{"formula": "Zr2Al4C5", "sg": "R-3m", "xc": "DFT (r2SCAN)", "highest phonon energy ħω_max [meV]": 100}